With r²SCAN+rVV10, we obtain for Fd-3m MgAl2O4(110) on P213 ZrOS(110) an interfacial work of separation of 1.92 J/m², a shortest interfacial contact distance of 1.79 angstrom and an interface dipole potential of -0.914 eV.
Calculations on a Fe_Ni center in trigonal CoNi2Ga6 (P-3m1) (1 of 8 replaced) with PET-OMat-S (machine-learned potential) yield a substitution energy E_sub of 1.03 eV.
With HSE06 + SOC, we obtain for electrons in BaCaGa4O8 (Imm2) a maximum PF/τ at 300 K of 2.5 ×10¹⁰ W/(m K² s), a maximum PF/τ at 600 K of 7.0 ×10¹⁰ W/(m K² s) and a maximum PF/τ at 900 K of 13 ×10¹⁰ W/(m K² s).
Calculations on tetragonal Ca2Pd4Ge3Bi (P-4m2) with r2SCAN yield an enthalpy of formation of -0.63 eV per atom.
With r²SCAN+rVV10, we obtain for trigonal Cs3LiPu2Br9 (P-3m1) a net spin moment of 0.73 Bohr magnetons per atom.
With r²SCAN+D3(BJ), we obtain for AlPTeSe3 (P1) a lowest optical-branch frequency at the BZ center (negative for an imaginary mode) of 53.25 1/cm, an orientationally averaged electronic relative permittivity εr,∞ of 6.909 and a directionally averaged long-wavelength refractive index of 2.628.
With DD-RSH-CAM, we obtain for a Ge_i center in monoclinic Sr5Ge2N6 (C2/c) an E(2+/4+) - E_VBM of 1.37 eV, an E_CBM - E(2+/4+) of 1.66 eV, an E(0/2+) - E_VBM of 2.18 eV, an E_CBM - E(0/2+) of 0.86 eV and an E(1−/0) - E_VBM of 2.26 eV.
Calculations on monoclinic CoAlCl6 (C2) with r²SCAN+U+rVV10 yield an E_exf of 13.2 meV/Å^2, an exfoliation energy per atom of 49 meV per atom, a monolayer ionization energy of 7.98 eV and an electron affinity EEA of the free-standing monolayer of 5.41 eV.
Calculations on tetragonal NaInAs2 (P-42_1m) with r²SCAN+rVV10 yield a ρ_calc of 4.65 g/cm3, an energy above the convex hull of competing phases of 93 meV per atom and a cohesive energy of 2.82 eV per atom.
With r2SCAN, we obtain for monoclinic SrAu4Ge2 (C2/m) an avg. Bader vol. (Sr) of 18.1 Å^3, an avg. Bader vol. (Au) of 24.2 Å^3 and an avg. Bader vol. (Ge) of 17.9 Å^3.
Calculations on orthorhombic CoNi5Ir2 (Pbam) with r2SCAN yield a Co spin moment magnitude (with SOC) of 2.16 μ_B, a Ni spin moment magnitude (with SOC) of 0.93 μ_B, an Ir spin moment magnitude (with SOC) of 0.76 μ_B and a total spin mag. moment incl. SO coupling of 7.97 μB per formula unit.
With r²SCAN+rVV10, we obtain for Na2CeBiSe4 (P2/m) an energy above the convex hull of 2 meV per atom, a cohesive energy of 3.90 eV per atom, a ρ_calc of 5.49 g/cm3 and an E_form (SOC) of -1.361 eV per atom.